Fe5Mn2Pd3 (space group P2/m) by DFT-HSE06 -> electronic density of states near the Fermi level (within about 0.2 eV) 0.260 states/eV per atom, spin polarization near the Fermi level -22.04 %, largest single-site spin moment (m_max) 4.032 μB
CMgTi3 (space group Pm-3m), on the lattice of MgZr3C by DFT-HSE06 -> electronic density of states near the Fermi level (within about 0.2 eV) 0.529 states/eV per atom
FeRh (110)/Cu3VS4 (110) junction by r2SCAN+rVV10 (remark: this method failed a lab check: work of separation) -> separation work 1.85 J m-2
Ba2Cu5S6Y (space group C2/m), conduction-band electrons by HSE06+SOC -> thermopower at 600 K for a doping level of 1e+18 cm⁻³ -572 uV/K, thermopower at 600 K for a doping level of 1e+19 cm⁻³ -373 uV/K, thermopower at 600 K for a doping level of 1e+20 cm⁻³ -177 uV/K, thermopower at 600 K for a doping level of 1e+21 cm⁻³ -58 uV/K
K2NiO2 (space group I4/mmm), at 300 K by r2SCAN+U -> a-axis lattice thermal conductivity 3.3 W/m-K, lattice contribution to the b-axis thermal conductivity 3.3 W/m-K, lattice thermal conductivity κl in the c direction 4.8 W/m-K
Au2Sb (space group P63/mmc), (0001) surface, 17.1 Å film by DFT-HSE06 -> electronic density of states near the Fermi level (within about 0.2 eV) 0.369 states/eV per atom
Mg2TeSe (space group I-42d), Li on Mg's site by DD-RSH-CAM (remark: further charges may be stable) -> transition level ε(+/-) measured from the VBM 1.11 eV, transition level ε(+/-) measured down from the CBM 2.91 eV
monoclinic Cr3Se4 by DFT-r2SCAN -> one-dimensional rms displacement of Cr atoms at 298 K 0.084 Å, one-dimensional rms displacement of Se atoms at 298 K 0.085 Å
Ca2InF7 (space group P21/c) by r2SCAN shifted to the HSE06 gap -> zero-frequency electronic refractive index 1.51, ion-clamped dielectric constant 2.29, index of refraction n for 589 nm light 1.52, long-wavelength birefringence 0.005, birefringence at a wavelength of 589 nm 0.005, Vd 92
SrTiO3/K0.5Ag0.5NbO3 interface, coherently strained to (001)-oriented SrTiO3 by a dielectric-dependent hybrid+SOC (remark: this method failed a lab check: barrier for electrons) -> conduction band offset ΔEc (positive if lower in the first layer) -0.602 eV
Ni4Sn3Y2Zn (space group P-4m2) by DFT-r2SCAN -> average QTAIM charge of Y 1.74 e, average QTAIM charge of Ni -0.66 e, average QTAIM charge of Zn -0.07 e, average QTAIM charge of Sn -0.26 e
FeO4SnZn (space group P4_122) by r2SCAN+U -> electron band mass 0.30 mₑ